1. 2H-molybdenum sulfoselenide (#186): rev-vdW-DF2 cell volume V (6 atoms) 114.7 Å³, volume per atom 19.12 Å³
2. Pt8Zr (#139): DFT (r2SCAN) cell volume V 283.7 Å³, number of atoms in the cell 18, volume per atom 15.76 Å³
3. CsGa3Te4 (#55): r2SCAN+rVV10 cell volume V 1103 Å³, number of formula units Z 4
4. galena (PbS) (Fm-3m): AM05 cell volume V 207.7 Å³, number of formula units Z 4, volume per atom 25.97 Å³
5. BaMg2InGa (I4mm): AM05 cell volume V (Z = 2) 271.9 Å³, volume per atom 27.19 Å³
6. PbSnSeTe (#123): DFT (PBEsol) cell volume V 120.3 Å³, number of atoms in the cell 4
7. delafossite CuScO2 (R-3m): DFT (r2SCAN) cell volume V (hexagonal axes) 152.5 Å³, number of formula units Z 3
8. Ir3InB2 (#189): DFT (r2SCAN) cell volume V 77.88 Å³, number of atoms in the cell 6
9. InSb3Se6 (#11): HSE06+D3 cell volume V (Z = 2) 525.2 Å³, volume per atom 26.26 Å³
10. ErNi2ScO5 (#2): r2SCAN+U cell volume V 760.3 Å³, number of atoms in the cell 72
11. CsRb4K3F8 (#166): DFT (r2SCAN) cell volume V (hexagonal axes, 48 atoms) 1043 Å³
12. Mg15AlGe16CSb31 (P1): HSEsol cell volume V (64 atoms) 1893 Å³
13. TaWAu (P4/nmm): DFT (PBEsol) cell volume V 99.66 Å³, number of atoms in the cell 6
14. alpha-titanium sesquioxide: DFT (PBEsol) cell volume V (hexagonal axes) 306.0 Å³, number of atoms in the cell 30, volume per atom 10.20 Å³
15. Ta3Nb5Si6 (Amm2): DFT (PBEsol) cell volume V 439.4 Å³, number of atoms in the cell 28
16. gadolinium calcium oxoborate (#8): revPBE cell volume V (36 atoms) 474.8 Å³